Simulation summary

Sr2Nb2O7 (Cmc21), -2.4% uniaxial strain along [001], other dimensions held by r2SCAN meta-GGA -> theoretical lowest direct band-gap energy E_dir 3.223 eV [measured: unstrained Sr2Nb2O7 ((110) layered perovskite, Cmc21): band gap 4.1 eV]
1T-HfS2 (P-3m1), -4.5% uniaxial strain along [11-20] by SOGGA11-X -> theoretical lowest direct band-gap energy E_dir 4.151 eV
C₁₇H₁₅NO₄ (No. 1) by r2SCAN+D3(BJ) -> theoretical lowest direct band-gap energy E_dir 2.677 eV
BiCdBaH (No. 156) by DD-RSH-CAM -> theoretical lowest direct band-gap energy E_dir 0.891 eV
rhombohedral S (R-3), at 0.5 GPa by HISS -> theoretical lowest direct band-gap energy E_dir 3.854 eV
CH3SnNO (Pnma) by rVV10 -> theoretical lowest direct band-gap energy E_dir 4.368 eV
zinc-blende BeO, ε_biax = -1% in the (110) plane by DFT (PBEsol) -> theoretical lowest direct band-gap energy E_dir 7.688 eV [measured: unstrained BeO (P63mc): band gap 10.6 eV]
ScSb₃Se₄Te₂ (No. 8), two-dimensional crystal, 1 layer thick by HSE06 hybrid DFT -> theoretical lowest direct band-gap energy E_dir 1.593 eV
SrLaF5 (P4/mmm) by DSH -> theoretical lowest direct band-gap energy E_dir 10.41 eV
Cd6S5Se (P-3m1) by HSE03 -> theoretical lowest direct band-gap energy E_dir 0.848 eV
(100) Rb₂SiH₅F surface (No. 107), film thickness 11.4 Å by HSEsol -> theoretical lowest direct band-gap energy E_dir 3.541 eV
ScAuS₂ (No. 166) by DFT-LDA -> theoretical lowest direct band-gap energy E_dir 1.484 eV
NbHfSrNaO₆ (No. 216) by DFT-LDA -> theoretical lowest direct band-gap energy E_dir 2.435 eV
ordered In₀.₇₅Al₀.₂₅P₀.₇₅As₀.₂₅ (No. 38) by HSE06 hybrid DFT -> theoretical lowest direct band-gap energy E_dir 1.683 eV
CuAgSn2N2O2 (Pm) by HSE06 hybrid DFT -> theoretical lowest direct band-gap energy E_dir 2.078 eV
NbAlO₄ (No. 13), ε_biax = +1% in the (100) plane by SCAN0 -> theoretical lowest direct band-gap energy E_dir 5.881 eV
F (No. 166), under 2 GPa pressure by HLE17 (remark: doubtful: the result may owe much to the strain of another method's geometry) -> theoretical lowest direct band-gap energy E_dir 3.593 eV
ordered Sn₀.₂Si₀.₈C (No. 119) by r2SCAN0 -> theoretical lowest direct band-gap energy E_dir 3.014 eV
high-pressure clinoenstatite (MgSiO3) (C2/c) by r2SCAN meta-GGA -> theoretical lowest direct band-gap energy E_dir 5.692 eV [measured: MgSiO3 (enstatite, Pbca): band gap 8.8 eV (300 K, normal-incidence specular reflectance)]
ordered Hf₀.₂₅Zr₀.₂₅Ti₀.₅S₂ (No. 156), uniaxially strained by -3% along [11-20] by HSE06+D3(BJ) -> theoretical lowest direct band-gap energy E_dir 1.086 eV
Pb2CdSnTe4 (R3m), at 1.5 GPa by HSE06 hybrid DFT -> theoretical lowest direct band-gap energy E_dir 0.894 eV
LuCsSe₂ (No. 194) by B3PW91 -> theoretical lowest direct band-gap energy E_dir 3.734 eV
TlRbI₂O₆ (No. 6) by HSE06 hybrid DFT -> theoretical lowest direct band-gap energy E_dir 4.055 eV
(001) α-Cu₂BaS₂ surface, film thickness 20.4 Å by HSE06 hybrid DFT -> theoretical lowest direct band-gap energy E_dir 1.776 eV [measured: bulk Cu2BaS2 (α, Pnma): band gap 2.3 eV]
Al2SnGeSb2Te8 (Pm) by DFT-LDA (remark: doubtful: the gap is so narrow that the bands may be crossed or inverted) -> theoretical lowest direct band-gap energy E_dir 0.390 eV
ordered Mg₀.₇₅Hg₀.₂₅Te (No. 215), under 4 GPa pressure by B1WC -> theoretical lowest direct band-gap energy E_dir 2.201 eV
Zn₃Be₂SSe₄ (No. 119) by GW (G0W0 from r2SCAN) -> theoretical lowest direct band-gap energy E_dir 3.349 eV
C₆H₈N₂O₂ (No. 14) by DD-PBE0 -> theoretical lowest direct band-gap energy E_dir 4.563 eV
Ge3Si7 (Imm2), +1% uniaxial strain along [010] by HSE06 hybrid DFT -> theoretical lowest direct band-gap energy E_dir 0.936 eV, total energy per atom referenced to zero strain 1.062 meV/atom, σ_uniaxial (tensile > 0) 1.621 GPa
ZnGaAlS4 (I-4) by r2SCAN meta-GGA -> theoretical lowest direct band-gap energy E_dir 3.517 eV
C₆H₁₀Cl₄N₄Pd (No. 2) by HSE06+D3 -> theoretical lowest direct band-gap energy E_dir 3.621 eV
ZnSrBaTeO₆ (No. 216) by r2SCAN0+SOC -> theoretical lowest direct band-gap energy E_dir 4.465 eV